tetragonal Au2 Cu1 Sb1 Te4 in No. 121 by Ziman's formula (on r²SCAN's electron-phonon coupling, with PBEsol's spin-orbit correction) => d ln ρ_e-ph/dT at T = 300 K (r2SCAN, SOC-corrected where applicable) 0.340 % per K